Simulation summary

According to r2SCAN, AgScSe₂ (P3m1) (carriers: electrons, per-atom: 0.1) has a r2SCAN superconducting transition temperature at a doping of 0.1 electrons per atom of 0.9 K, a superconducting Tc from an anisotropic r2SCAN calculation with 0.1 extra electrons/atom of 1.1 K, an EPC constant λ at an n-type doping level of 0.1 electrons/atom (r2SCAN) of 0.55 and a logarithmic moment ω_log of the r2SCAN Eliashberg spectral function at a doping level of 0.1 e⁻/atom of 6.0 meV.